Calculated properties

We ran LDA on simple cubic Sb and found that its cell volume is 28.41 Å³ and its number of atoms in the cell is 1.
When tetragonal PdAuAgIn (space group I-4m2) is calculated with TM, the cell volume (8 atoms) is 136.0 Å³ and the volume per atom is 17.00 Å³.
We ran r2SCAN on orthorhombic SrPdAs (space group Cmcm) and found that its cell volume (Z = 4) is 284.7 Å³.
When cubic KIn2Ga (space group F-43m) is calculated with SCAN, the cell volume (Z = 4) is 414.8 Å³.
We ran MACE-MPA-0 (machine-learned potential) on monoclinic Nb2Te3 (space group C2/m) and found that its cell volume is 490.4 Å³ and its number of formula units Z is 4.
When wurtzite BeS (space group P63mc) is calculated with LDA, the cell volume (4 atoms) is 54.74 Å³.
When rhombohedral InGa5As6 (space group R3) is calculated with PET-MAD-S 1.6 (machine-learned potential), the cell volume (hexagonal axes, Z = 3) is 854.6 Å³.
We ran r2SCAN+rVV10 on Rb2GdTbS4 (space group P-3m1) and found that its cell volume is 218.6 Å³ and its number of atoms in the cell is 8.
When monoclinic W3MoS5Se3 (space group Pm) is calculated with GFN1-xTB (tight binding) (remark: doubtful: it relaxed to a cell whose proportions differ from the given one's by over 8%), the cell volume (12 atoms) is 213.8 Å³ and the volume per atom is 17.81 Å³.
When cubic Ba8Hf3Nb4O24 (space group Pm-3m) is calculated with HSE06, the cell volume (39 atoms) is 563.9 Å³.
We ran r2SCAN+U on V3O(PO4)3 (space group P21/m) and found that its cell volume is 477.7 Å³ and its number of formula units Z is 2.
When tetragonal Li2BaSnO4 (space group I-42m) is calculated with PBEsol, the cell volume is 220.6 Å³, the number of atoms in the cell is 16 and the volume per atom is 13.79 Å³.